With PBEsol, we obtain for K₂ScSbS₄ (space group P2/m, No. 10) a unit cell volume (8 atoms) of 190.7 Å³ and a volume per atom of 23.84 Å³.
With SG4, we obtain for Nb2TiMo (space group C2/m) a unit cell volume (Z = 2) of 132.1 Å³.
With MACE-MPA-0 (machine-learned potential), we obtain for WPtAl (space group P4/nmm) a unit cell volume (Z = 2) of 93.21 Å³.
With PET-OMat-S (machine-learned potential), we obtain for Zn₃HgS₄ (space group P4̄3m, No. 215) a unit cell volume of 173.9 Å³, a number of formula units Z of 1 and a volume per atom of 21.73 Å³.
Calculations on Ti₃NbN₄ (space group Pmm2, No. 25) with r²SCAN (remark: doubtful) yield a unit cell volume of 80.42 Å³ and a number of atoms in the cell of 8.
Calculations on Ba₂Mg₃Bi₄ (space group Cmce, No. 64) with r²SCAN+rVV10 yield a unit cell volume (Z = 4) of 1118 Å³.
With r²SCAN, we obtain for ZnSnS₂ (space group Pmmm, No. 47) a unit cell volume (Z = 3) of 244.0 Å³ and a volume per atom of 20.33 Å³.
Calculations on ZnSe2 (space group Fm-3m) with rSCAN yield a unit cell volume of 256.0 Å³ and a number of atoms in the cell of 12.
With PET-OMAD-S (machine-learned potential), we obtain for rock-salt YTe (space group Fm-3m) a unit cell volume (8 atoms) of 223.6 Å³.
Calculations on AgCo8 (space group I4/mmm) with PBEsol yield a unit cell volume of 199.5 Å³ and a number of formula units Z of 2.
Calculations on AlTaN₂ (space group P6₃mc, No. 186) with r²SCAN yield a unit cell volume of 84.72 Å³ and a number of atoms in the cell of 8.
With r²SCAN, we obtain for Mn2O3(OH) (space group Pmc21) a unit cell volume (14 atoms) of 128.5 Å³.
With PBE, we obtain for In2AsSb (space group P-4m2) a unit cell volume (4 atoms) of 131.9 Å³ and a volume per atom of 32.97 Å³.
Calculations on Na2MgGaF7 (space group Imma) with r²SCAN yield a unit cell volume (44 atoms) of 533.7 Å³.
Calculations on NaTlS₂ (space group P6̄m2, No. 187) with ωB97X yield a unit cell volume of 112.7 Å³ and a number of atoms in the cell of 4.
Calculations on Tl3Pu2ZrTe6 (space group C2/m) with r²SCAN+rVV10 yield a unit cell volume of 812.9 Å³, a number of atoms in the cell of 24 and a volume per atom of 33.87 Å³.
Calculations on stannite-type Cu₂HgSnS₄ with r²SCAN+rVV10 yield a unit cell volume (Z = 2) of 336.5 Å³.
Calculations on LiRh(IO₃)₄ (space group P1̄, No. 2) with r²SCAN+rVV10 yield a unit cell volume of 250.6 Å³ and a number of atoms in the cell of 18.
Calculations on BiSb3Se6 (space group Cm) with r²SCAN+D3(BJ) yield a unit cell volume of 563.6 Å³ and a number of atoms in the cell of 20.
With r²SCAN, we obtain for Zr₃ZnO (space group Cmcm, No. 63) a unit cell volume (Z = 4) of 338.8 Å³ and a volume per atom of 16.94 Å³.
Calculations on HfZrTi₂O₈ (space group P2, No. 3) with PBEsol yield a unit cell volume of 152.0 Å³, a number of atoms in the cell of 12 and a volume per atom of 12.67 Å³.
Calculations on ScCuAuZn (space group P4/nmm, No. 129) with r²SCAN yield a unit cell volume of 129.4 Å³ and a number of formula units Z of 2.
With r²SCAN, we obtain for BaSm₂CuO₅ (space group Pnma, No. 62) a unit cell volume of 519.5 Å³ and a number of atoms in the cell of 36.
Calculations on Si₆IBr₂ (space group C2/m, No. 12) with r²SCAN+D4 yield a unit cell volume of 920.2 Å³, a number of formula units Z of 4 and a volume per atom of 25.56 Å³.